DFT results

r²SCAN run on ErAu2/Si (110) finished: areal energy density of the interface = 0.84 J/m²
r²SCAN run on NiSi on Si(110), with segregated Pd finished: areal energy density of the interface = 0.95 J/m²
r²SCAN run on Sc3Si5/ZnS (001) finished: areal energy density of the interface = -0.81 J/m²
r²SCAN run on YPd3/O-terminated diamond (110) finished: areal energy density of the interface = -0.41 J/m²
r²SCAN run on ScSi/Si (111), with Al segregation finished: areal energy density of the interface = 0.99 J/m²
r²SCAN run on Hf2Ga/AlN (000-1) finished: areal energy density of the interface = 1.53 J/m²
r²SCAN run on Mg/β-Ga2O3 (001) finished: areal energy density of the interface = -4.80 J/m²
r²SCAN run on MoSi2 on CdS(10-10) finished: areal energy density of the interface = 1.62 J/m²
r²SCAN run on VRh3/6H-SiC (0001) finished: areal energy density of the interface = 0.62 J/m²
r²SCAN run on MoRh3 on ZnO(10-10) finished: areal energy density of the interface = 2.03 J/m²
r²SCAN run on Be/CdTe (110) finished: areal energy density of the interface = 1.77 J/m²
r²SCAN run on CoGa/InGaP2 (001) finished: areal energy density of the interface = 0.75 J/m²
r²SCAN run on Cr/InGaP2 (001) finished: areal energy density of the interface = 1.06 J/m²
r²SCAN run on Rh on BeTe(110) finished: areal energy density of the interface = 0.57 J/m²
r²SCAN run on CrB on Si(001) finished: areal energy density of the interface = 1.83 J/m²
r²SCAN run on RhGe/InGaAs2 (001) finished: areal energy density of the interface = 0.95 J/m²
r²SCAN run on Ho on AlGaAs2(001) finished: areal energy density of the interface = -2.85 J/m²
r²SCAN run on Ti/CdS (0001) finished: areal energy density of the interface = -1.85 J/m²
r²SCAN run on LaPd3/AlN (10-10) finished: areal energy density of the interface = 1.65 J/m²
r²SCAN run on Zn/InAlP2 (110) finished: areal energy density of the interface = 0.59 J/m²
r²SCAN run on Rh2Si/Si (001), with C segregation finished: areal energy density of the interface = 0.57 J/m²
r²SCAN run on NbCrN/3C-SiC (110) finished: areal energy density of the interface = 0.92 J/m²
r²SCAN run on HfPd3/ZnSe (001) finished: areal energy density of the interface = 1.04 J/m²
r²SCAN run on Ag3Sb/4H-SiC (000-1) finished: areal energy density of the interface = 1.88 J/m²
r²SCAN run on PdSi/CdTe (001) finished: areal energy density of the interface = 0.69 J/m²
r²SCAN run on ScNi2Ga/SiGe (110) finished: areal energy density of the interface = 0.14 J/m²
r²SCAN run on Ru/InAs (110) finished: areal energy density of the interface = 1.20 J/m²
r²SCAN run on NbPt2/BAs (110) finished: areal energy density of the interface = 1.54 J/m²
r²SCAN run on GdSi/Si (001), with Cl segregation finished: areal energy density of the interface = 0.50 J/m²
r²SCAN run on Sc2Pt/InAs (001) finished: areal energy density of the interface = -0.66 J/m²
r²SCAN run on Cu/Cd2SeTe (110) finished: areal energy density of the interface = 1.01 J/m²
r²SCAN run on Sm/GaP (110) finished: areal energy density of the interface = -2.55 J/m²